{"formula": "ZrNbO₄", "sg": "C2/c", "xc": "r²SCAN+DMFT at 600 K, paramagnetic", "maximum DMFT instantaneous local moment √⟨m_z²⟩ [Bohr magnetons]": 1.47, "largest long-lived local moment along one axis in paramagnetic DMFT [Bohr magnetons]": 0.90}